DFT results

PBE gives MgCdS2 (space group R3m) a unit-cell volume (hexagonal axes, 12 atoms) of 293.5 Å³.

r2SCAN predicts that PtSe (space group P4$_{2}$/mmc) has a conventional cell volume (4 atoms) of 86.65 Å³.